Simulation summary

TiPdAl (P63/mmc), +2% biaxial strain in the (0001) plane, other dimensions held by OFR2 => DOS within ~0.2 eV of E_F 0.734 states/eV per atom, strain energy per atom 13.00 meV/atom, half-trace of the in-plane stress tensor (compression negative) 6.914 GPa
ordered Na0.5Li0.5Br (I-42d) by r2SCAN with spin–orbit coupling => spin-orbit-induced spin splitting in the valence band 0.00 meV, conduction-band spin splitting 0.00 meV
(S4)(S6)(As4O6)2 (Cm), (111) surface by r2SCAN+rVV10 => surface formation energy 0.12 J m-2
Ag4ICl3 (Pm-3m) by LDA => cell volume per atom 21.1 A^3/atom
Fr2RbRuF6 (Fm-3m) by r2SCAN shifted to the HSE06 gap => refractive index n (λ → ∞) 1.58, high-frequency dielectric constant 2.49, refractive index at 589 nm 1.59, absorption threshold for vertical transitions at α = 1 μm⁻¹ 7.11 eV, computed absorption onset energy minus bandgap 4.45 eV, absorption threshold for vertical transitions at α = 10 μm⁻¹ 7.37 eV
Ta2IrAl3 (P63/mmc) by r²SCAN => ρ 11.53 g/cm3, avg. NN distance r_NN 2.629 Å, cell length a 5.130 Å, lattice parameter c 8.028 Å, mean Ir-site bond distance (CN = 6) 2.510 Å
MgSnAsP (Cc) by HSE06 with spin–orbit coupling => conductivity-to-relaxation-time ratio (undoped, most conductive direction, 900 K) 0.00013 ×10¹⁸ per Ω m s, undoped σ/τ along the second-best conducting axis at 900 K 0.00011 ×10¹⁸ per Ω m s, undoped electrical conductivity normalised by relaxation time τ (third principal axis, 900 K) 0.00010 ×10¹⁸ per Ω m s
Zn3WN4 (I-42m) by PET-MAD-S 1.6 (machine-learned potential) => lowest zone-center optical phonon frequency (negative if imaginary) 157.1 cm-1
Tl3Tm2ScS6 (C2/m) by r²SCAN (remark: 4f levels left out) => computed band-gap energy 1.41 eV
Rb6US6 (R-3) by HSE06 => computed minimum direct band gap 2.42 eV, computed band-gap energy (incl. SOC) 2.14 eV, computed lowest direct bandgap including spin-orbit interaction 2.14 eV
Bi2STeCl2 (P3m1) by rVV10 => lowest zone-center optical phonon frequency (negative if imaginary) 22.27 cm-1
TlMnF4 (C2/c) by r2SCAN+U => formation energy -2.57 eV per atom